DFT results

crystal  space group  method  result
SiH$_{2}$Cl$_{2}$  Cmcm, orthorhombic  r2SCAN+D4  D$_{calc}$ 1.60 g/cc; signed distance to the hull of all other phases (positive above) 1 meV atom⁻¹
SrCdZnO3  Cc  PBEsol  D$_{calc}$ 5.57 g/cc